Computed values

[PBEsol] V2MoPd (space group P4/mmm): unit cell volume = 56.04 Å³, number of atoms in the cell = 4
[r2SCAN] barium iron tungsten nitride Ba3FeWN5 (space group Pnma, orthorhombic): unit cell volume = 828.8 Å³, number of formula units Z = 4
[LDA] lead iridium oxide Pb2IrO4 (space group I4/mmm, tetragonal): unit-cell volume = 192.8 Å³, number of atoms in the cell = 14
[r2SCAN0] C15 Cr2Zr (space group Fd-3m, cubic): cell volume V = 450.2 Å³, number of atoms in the cell = 24
[PBEsol] MnNiGa intermetallic (space group I4mm, tetragonal): unit cell volume = 71.21 Å³, number of atoms in the cell = 6
[HSE06] MnFe6Ga intermetallic (space group P-6m2, hexagonal) (remark: doubtful): volume of the conventional unit cell = 108.0 Å³, number of atoms in the cell = 8
[MACE-MPA-0 (machine-learned potential)] tantalum cobalt iridium germanide Ta4Co3IrGe4 (space group R3m, rhombohedral): cell volume V (hexagonal axes) = 604.5 Å³, number of formula units Z = 3
[PET-MAD-S 1.6 (machine-learned potential)] Ge2SnS2Te (space group P3m1, trigonal): volume of the conventional unit cell = 151.4 Å³, number of atoms in the cell = 6, volume per atom = 25.24 Å³
[PBEsol] CdZnMg2S3Se (space group Amm2, orthorhombic): cell volume (16 atoms) = 368.2 Å³, volume per atom = 23.01 Å³
[r2SCAN] HfTi2Si3 (space group P-1): cell volume V = 186.3 Å³, number of formula units Z = 2
[PBE] TiCu (space group R-3m): cell volume V (hexagonal axes, Z = 3) = 86.96 Å³, volume per atom = 14.49 Å³
[PET-OMAD-S (machine-learned potential)] InBaGeH (space group P3m1, trigonal): unit-cell volume = 92.47 Å³, number of formula units Z = 1
[LAK] NaCl-type NaBr: volume of the conventional unit cell = 206.5 Å³, number of formula units Z = 4, volume per atom = 25.81 Å³
[LDA] lanthanum rhodium phosphide LaRhP (space group I41md, tetragonal): volume of the conventional unit cell (Z = 4) = 235.2 Å³
[r2SCAN] Mg2Ta2O5 (space group P-1): cell volume V = 604.3 Å³, number of atoms in the cell = 54
[optB88-vdW] As4S3Te3 (space group C2/m, monoclinic): unit-cell volume = 522.1 Å³, number of formula units Z = 2, volume per atom = 26.10 Å³